First-principles data

We ran r2SCAN+rVV10 on non-crystalline Te-Ge-Se (35 at.% Ge and 21 at.% Se, balance Te) (remark: a learned potential made the glass) and found that its high-frequency dielectric constant ε$_∞$ is 12.8 and its total static dielectric constant is 25.6.
When non-crystalline tin germanium indium zinc oxide (Sn$_{0.62}$Ge$_{0.16}$In$_{0.11}$Zn$_{0.11}$O$_{1.835}$) is calculated with r2SCAN+rVV10 (remark: a learned potential made the glass), the high-frequency dielectric constant ε$_∞$ is 4.15 and the total static dielectric constant is 13.7.
We ran r2SCAN+rVV10 on non-crystalline IZO (In:Zn = 81:19) (remark: a learned potential made the glass) and found that its high-frequency dielectric constant ε$_∞$ is 4.57 and its total static dielectric constant is 16.5.
We ran r2SCAN+rVV10 on non-crystalline Se-Sb-As-Ge (13 at.% Sb, 6 at.% As and 6 at.% Ge, balance Se) (remark: a learned potential made the glass) and found that its high-frequency dielectric constant ε$_∞$ is 8.35 and its total static dielectric constant is 14.1.
When non-crystalline In$_2$Ga$_2$ZnO$_7$ is calculated with r2SCAN+rVV10 (remark: a learned potential made the glass), the high-frequency dielectric constant ε$_∞$ is 4.09 and the total static dielectric constant is 15.3.
We ran r2SCAN+rVV10 on amorphous Ge44Si22Se34 (remark: a learned potential made the glass) and found that its high-frequency dielectric constant ε$_∞$ is 13.8 and its total static dielectric constant is 19.7.
When amorphous 50.4In2O3·22.6SiO2·15SnO2·12ZnO is calculated with r2SCAN+rVV10 (remark: a learned potential made the glass), the high-frequency dielectric constant ε$_∞$ is 4.05 and the total static dielectric constant is 13.5.
When non-crystalline silicon sodium aluminum oxide (Si$_{0.54}$Na$_{0.3}$Al$_{0.16}$O$_{1.47}$) is calculated with r2SCAN+rVV10 (remark: a learned potential made the glass), the high-frequency dielectric constant ε$_∞$ is 2.23 and the total static dielectric constant is 6.09.